Simulation summary

Calculations on Sr<sub>Ca</sub> in SnCaSr [#62] (growth conditions most conducive to defect formation) with r2SCAN with HSE06 band edges yield a formation energy with Fermi level at valence band top (charge 0) of 0.06 eV.
Calculations on V<sub>O</sub> in ferroelectric orthorhombic zirconium(IV) oxide (4a position (0.13, 0.43, 0.36), optimal growth conditions for forming this defect) with r2SCAN with HSE06 band edges (remark: further charges may be stable) yield a formation energy with Fermi level at valence band top (charge +2) of -6.48 eV, a formation energy with Fermi level at valence band top (charge +1) of -2.88 eV, a formation energy with Fermi level at valence band top (charge 0) of 1.17 eV, a formation energy with Fermi level at valence band top (charge -1) of 6.04 eV and a formation energy with Fermi level at valence band top (charge -2) of 10.95 eV.
With r2SCAN with HSE06 band edges, we obtain for Sc<sub>Zn</sub> in AlInZnO<sub>4</sub> [#63] (growth conditions most conducive to defect formation) (remark: further charges may be stable) a formation energy with Fermi level at valence band top (charge +1) of -1.83 eV and a formation energy with Fermi level at valence band top (charge 0) of 1.47 eV.
With r2SCAN with HSE06 band edges, we obtain for Se<sub>As</sub> in Ga<sub>2</sub>SrAs<sub>2</sub> [#10] (Wyckoff position 2n (0.26, 0.5, 0.53), chemical-potential limit that minimizes the defect formation energy) a formation energy with Fermi level at valence band top (charge +1) of 1.18 eV, a formation energy with Fermi level at valence band top (charge 0) of 2.00 eV and a formation energy with Fermi level at valence band top (charge -1) of 2.83 eV.
With r2SCAN with HSE06 band edges, we obtain for Al on Sn's site in CaSnO3 [Pnma] (in the growth that favours it most) a formation energy with Fermi level at valence band top (charge 0) of 1.91 eV and a formation energy with Fermi level at valence band top (charge -1) of 3.23 eV.
With r2SCAN+rVV10 with HSE06 band edges, we obtain for Ca on In's site in zinc-blende InAs [F-43m] (in the growth that favours it most) a formation energy with Fermi level at valence band top (charge 0) of 1.94 eV and a formation energy with Fermi level at valence band top (charge -1) of 1.99 eV.
Calculations on Al<sub>i</sub> in hexagonal boron nitride (growth conditions most conducive to defect formation) with r2SCAN+rVV10 with HSE06 band edges (remark: further charges may be stable) yield a formation energy with Fermi level at valence band top (charge +3) of -0.41 eV, a formation energy with Fermi level at valence band top (charge +2) of 1.39 eV, a formation energy with Fermi level at valence band top (charge +1) of 2.85 eV, a formation energy with Fermi level at valence band top (charge 0) of 6.84 eV, a formation energy with Fermi level at valence band top (charge -1) of 11.60 eV and a formation energy with Fermi level at valence band top (charge -2) of 16.88 eV.
Calculations on Sn<sub>Bi</sub> in bismuth metasilicate [#36] (growth conditions most conducive to defect formation) with r2SCAN with HSE06 band edges (remark: further charges may be stable) yield a formation energy with Fermi level at valence band top (charge 0) of 2.06 eV and a formation energy with Fermi level at valence band top (charge -1) of 4.27 eV.
Calculations on Ag on Nb's site in Rb2AgNbS4 [Fddd] (in the growth that favours it most) with r2SCAN+rVV10 with HSE06 band edges yield a formation energy with Fermi level at valence band top (charge 0) of 2.39 eV, a formation energy with Fermi level at valence band top (charge -1) of 3.64 eV, a formation energy with Fermi level at valence band top (charge -2) of 6.30 eV, a formation energy with Fermi level at valence band top (charge -3) of 9.57 eV and a formation energy with Fermi level at valence band top (charge -4) of 13.35 eV.
With r2SCAN+rVV10 with HSE06 band edges, we obtain for Pm<sub>Ga</sub> in CuAu-ordered GaSb<sub>0.5</sub>As<sub>0.5</sub> [#115] (growth conditions most conducive to defect formation) a formation energy with Fermi level at valence band top (charge +2) of 3.34 eV, a formation energy with Fermi level at valence band top (charge +1) of 2.71 eV, a formation energy with Fermi level at valence band top (charge 0) of 2.37 eV and a formation energy with Fermi level at valence band top (charge -1) of 3.67 eV.
With r2SCAN with HSE06 band edges, we obtain for V<sub>Ba</sub> in 2H-barium nickel trioxide [#194] (growth conditions most conducive to defect formation) a formation energy with Fermi level at valence band top (charge +2) of 3.83 eV, a formation energy with Fermi level at valence band top (charge 0) of 5.43 eV and a formation energy with Fermi level at valence band top (charge -2) of 6.77 eV.
Calculations on V<sub>Ga</sub> in SnGa<sub>2</sub>MgAs<sub>4</sub> [#121] (growth conditions most conducive to defect formation) with r2SCAN+rVV10 with HSE06 band edges (remark: further charges may be stable) yield a formation energy with Fermi level at valence band top (charge +1) of 1.34 eV, a formation energy with Fermi level at valence band top (charge 0) of 2.17 eV, a formation energy with Fermi level at valence band top (charge -1) of 2.98 eV, a formation energy with Fermi level at valence band top (charge -2) of 3.80 eV and a formation energy with Fermi level at valence band top (charge -3) of 4.72 eV.